DFT results

| crystal | symmetry | theory | remark | result |
|---|---|---|---|---|
| W3Rh2Pt | No. 156 | SevenNet-l3i5 (machine-learned potential) | - | cell volume V (6 atoms) 92.84 Å³ |
| Mo2FeNi3 | P63/mmc | r2SCAN | - | cell volume V (Z = 2) 148.2 Å³; volume per atom 12.35 Å³ |
| AgCd5 | No. 123 | PBEsol | - | cell volume V 119.7 Å³; number of formula units Z 1 |
| InB3AsSb3 | No. 156 | PBEsol | - | cell volume V (Z = 1) 161.6 Å³ |
| Be3Mn4Si3O12Se | No. 218 | HSE06 | not the ground state | cell volume V (Z = 2) 581.6 Å³; volume per atom 12.64 Å³ |
| cotunnite-type stannous chloride | No. 62 | vdW-DF3-opt2 | - | cell volume V (Z = 4) 308.6 Å³; volume per atom 25.72 Å³ |
| Mo3IrAgAl3 | P3m1 | TM | - | cell volume V 130.1 Å³; number of atoms in the cell 8; volume per atom 16.26 Å³ |
| SrLaAuGe | No. 216 | r2SCAN | - | cell volume V 436.1 Å³; number of formula units Z 4 |
| Ga2AsBi | P-4m2 | optB86b-vdW | - | cell volume V 91.11 Å³; number of formula units Z 1 |
| ZrTiSe5S | No. 6 | GFN1-xTB (tight binding) | - | cell volume V (8 atoms) 157.3 Å³ |
| germanium arsenide | No. 12 | r2SCAN | - | cell volume V (Z = 36) 1943 Å³ |
| Re3Se4Cl | No. 2 | r2SCAN+rVV10 | - | cell volume V 356.0 Å³; number of atoms in the cell 16; volume per atom 22.25 Å³ |
| scheelite-type thallium perrhenate | - | HSE06+D3 | - | cell volume V 458.6 Å³; number of formula units Z 4 |
| Ga2AlP2Sb | Imm2 | r2SCAN | - | cell volume V (12 atoms) 276.3 Å³ |
| SrBiIn2O6 | R3 | r2SCAN | - | cell volume V (hexagonal axes, 30 atoms) 428.4 Å³ |
| indium bismuthide | No. 216 | PBEsol | - | cell volume V 303.8 Å³; number of atoms in the cell 8 |
| Cr3ZrS6 | No. 12 | r2SCAN | - | cell volume V 376.4 Å³; number of atoms in the cell 20 |
| AgBi | No. 225 | PBEsol | - | cell volume V 198.9 Å³; number of atoms in the cell 8 |
| NaSb3O4I2 | No. 38 | r2SCAN | - | cell volume V (20 atoms) 401.4 Å³ |
| Co4PdNi | No. 187 | HSE06 | - | cell volume V (6 atoms) 76.79 Å³; volume per atom 12.80 Å³ |
| La5Si3 | No. 140 | PET-OMATPES (a learned potential that was trained on r2SCAN), at its own relaxed structure and not DFT's | - | cell volume V 907.8 Å³; number of atoms in the cell 32 |
| LiTaO3 | C2/m | MACE-MPA-0 (machine-learned potential) | - | cell volume V 250.8 Å³; number of atoms in the cell 20; volume per atom 12.54 Å³ |
| Ga8CrTa7F48 | No. 1 | r2SCAN | - | cell volume V (Z = 1) 989.4 Å³ |
| LiLuH4 | I41/a | PBEsol | - | cell volume V (Z = 4) 235.0 Å³ |
| defect chalcopyrite cadmium gallium selenide | - | LDA | - | cell volume V (14 atoms) 343.8 Å³; volume per atom 24.55 Å³ |
| Na2CdGe2S6 | No. 9 | revPBE+D3 | - | cell volume V 1015 Å³; number of atoms in the cell 44; volume per atom 23.06 Å³ |
| RbCoBr3 | No. 194 | r2SCAN+U+rVV10 | - | cell volume V (10 atoms) 289.6 Å³ |
| Al3GaAs4 | No. 215 | PBEsol | - | cell volume V 183.0 Å³; number of atoms in the cell 8; volume per atom 22.87 Å³ |
| MnRuRhGa | R3m | PBEsol | - | cell volume V (hexagonal axes) 157.5 Å³; number of formula units Z 3 |
| rock-salt hafnium nitride | - | PBEsol | - | cell volume V 90.93 Å³; number of formula units Z 4 |
| HfLiAu3Hg | No. 8 | MACE-MPA-0 (machine-learned potential) | - | cell volume V (12 atoms) 223.7 Å³ |
| α-Sn | Fd-3m | CHGNet 0.3.0 (machine-learned potential) | - | cell volume V 294.9 Å³; number of atoms in the cell 8 |